First-principles data

With r2SCAN meta-GGA, we obtain for a (1 0 1)-oriented surface of rutile SnO2 in P42/mnm (top layer O, then Sn, from the bulk band edges) a surface ionization energy of 7.76 eV. Experimentally, SnO2 (P42/mnm) has a surface ionisation energy of 8.6 eV.

Calculations on Au2In in I4/mcm with DFT (PBEsol) yield a bulk modulus of 106 GPa.